DFT results

Calculations on KAgPuBr6 (P-31c) with r2SCAN+rVV10 yield a splitting between the top valence band and the next same-spin band of 0.01 eV.
With r²SCAN, we obtain for Rb2Cu2PuS4 (C2/m) a splitting between the top valence band and the next same-spin band of 0.00 eV.
With r2SCAN+U, we obtain for FeNbO4 (Pna21) a splitting between the top valence band and the next same-spin band of 0.21 eV.
Calculations on LiCrVO4 (Imma) with r2SCAN+U yield a splitting between the top valence band and the next same-spin band of 0.01 eV.
Calculations on Ca2MnO3 (P-3m1) with r2SCAN+U yield a splitting between the top valence band and the next same-spin band of 0.00 eV.
With r²SCAN, we obtain for RuSi64 (P-43m) a splitting between the top valence band and the next same-spin band of 0.03 eV.
With r2SCAN+rVV10, we obtain for Cm2SnI2 (P-3m1) a splitting between the top valence band and the next same-spin band of 0.00 eV.
With r2SCAN+rVV10, we obtain for PaI2Br (Imm2) a splitting between the top valence band and the next same-spin band of 0.26 eV.
Calculations on Tm5V2O12 (C2/m) with r2SCAN+U yield a splitting between the top valence band and the next same-spin band of 0.68 eV.
Calculations on MnFe2(PO4)3 (Pm) with r2SCAN+U yield a splitting between the top valence band and the next same-spin band of 0.12 eV.
Calculations on BaMnSi2S6 (C2/c) with r²SCAN yield a splitting between the top valence band and the next same-spin band of 0.00 eV.
Calculations on SrGd2Co2O7 (P21) with r2SCAN+U yield a splitting between the top valence band and the next same-spin band of 0.22 eV.
Calculations on Ga2AlVO6 (C2/c) with r2SCAN+U yield a splitting between the top valence band and the next same-spin band of 0.13 eV.
Calculations on KNaMnBr4 (P21/m) with r2SCAN+U+rVV10 yield a splitting between the top valence band and the next same-spin band of 0.02 eV.
With r2SCAN+rVV10, we obtain for Rb2NbI2Cl4 (Fmmm) a splitting between the top valence band and the next same-spin band of 1.31 eV.
With r²SCAN, we obtain for kesterite-type Cu2CoSnSe4 a splitting between the top valence band and the next same-spin band of 0.20 eV.